First-principles data

Task: estimate the DFT (r2SCAN) result for EuOF (P4/nmm).
Answer: conventional cell volume (Z = 2) 85.26 Å³ and volume per atom 14.21 Å³

Q: What does DFT (r2SCAN) give for HgPt3S4 (P2/m)?
A: The unit cell volume (8 atoms) is 166.8 Å³.

Q: What does MACE-MPA-0 (machine-learned potential) give for tau-MnAl (remark: doubtful: it relaxed to a cell whose proportions differ from the given one's by over 8%)?
A: The conventional cell volume is 26.69 Å³ and the number of formula units Z is 1.

Q: What does PET-OMAD-S (machine-learned potential) give for Li2PdH4 (I4/mmm)?
A: The volume of the conventional unit cell (14 atoms) is 125.4 Å³.

Q: What does DFT (r2SCAN) give for Li2AgF6 (C2/m)?
A: The volume of the unit cell is 191.0 Å³, the number of formula units Z is 2 and the volume per atom is 10.61 Å³.

Q: What does SOGGA give for Zr2CuAl (P4/mmm)?
A: The cell volume V (Z = 1) is 69.95 Å³.

Q: What does PBE+D3(BJ) give for ordered Hf0.5Ti0.5S2 (P-3m1)?
A: The volume of the conventional unit cell is 119.1 Å³, the number of atoms in the cell is 6 and the volume per atom is 19.85 Å³.

Q: What does DFT-PBEsol give for LiLa2FeO6 (R-3) (remark: not the ground state)?
A: The conventional cell volume (hexagonal axes, 30 atoms) is 329.4 Å³.

Task: estimate the PET-OMat-S (machine-learned potential) result for BIn3Sb2As2 (Cmm2).
Answer: cell volume (16 atoms) 447.6 Å³

Q: What does DFT (r2SCAN) give for Ti3N2 (R-3c)?
A: The conventional cell volume (hexagonal axes) is 335.4 Å³ and the number of atoms in the cell is 30.

Q: What does hybrid DFT (HSE06) give for RbLuS2 (P6_3/mmc)?
A: The unit cell volume (Z = 2) is 212.1 Å³ and the volume per atom is 26.51 Å³.

Q: What does HSEsol give for Ru2N (P6_3/mmc)?
A: The volume of the unit cell is 63.29 Å³ and the number of atoms in the cell is 6.